Computed values

CuMg5O6 (C2/m); r²SCAN; net magnetic moment μ: 0.0 μ_B/atom